the Bethe-Salpeter equation (on r2SCAN's bands) predicts that Mg6(NO3)(OH)7F4 [P21] has a binding energy of the lowest singlet exciton by the Bethe-Salpeter equation of 2.554 eV, a separation of the lowest singlet from the first that isn't dark of 2554 meV and a height of the lowest singlet exciton above the lowest triplet of 479.2 meV.
the Bethe-Salpeter equation (on r2SCAN's bands) predicts that Cs2HfGe2O6 [R-3m] has a binding energy of the lowest singlet exciton by the Bethe-Salpeter equation of 0.391 eV, a height of the first bright exciton above the lowest singlet of 0.000 meV and a separation of the lowest singlet from the first that isn't dark of 0.000 meV.
the Bethe-Salpeter equation (on r2SCAN's bands) predicts that BiAlS3 [Ama2] has a binding energy of the lowest singlet exciton by the Bethe-Salpeter equation of 0.175 eV, a height of the first bright exciton above the lowest singlet of 18 meV, a separation of the lowest singlet from the first that isn't dark of 6 meV, a total oscillator strength of the first bright exciton of 0.26 per nm³, a best-polarised oscillator strength of the first bright exciton of 0.8 per nm³ and a height of the lowest singlet exciton above the lowest triplet of 165.2 meV.
the Bethe-Salpeter equation (on r2SCAN's bands) gives Li3CuV4O12 [C2] a binding energy of the lowest singlet exciton by the Bethe-Salpeter equation of 0.718 eV, a height of the lowest singlet exciton above the lowest triplet of 145.8 meV, a best-polarised oscillator strength of the first bright exciton of 2.31 per nm³, a total oscillator strength of the first bright exciton of 0.77 per nm³, a separation of the lowest singlet from the first that isn't dark of 49 meV and a height of the first bright exciton above the lowest singlet of 159 meV.